1. KCu4AsS4 (P21): r²SCAN-L volume of the conventional unit cell 391.2 Å³, number of atoms in the cell 20, volume per atom 19.56 Å³
2. La1 Nb1 O6 Rb1 Ti1 (F-43m, No. 216): DFT-PBEsol unit cell volume 498.6 Å³, number of formula units Z 4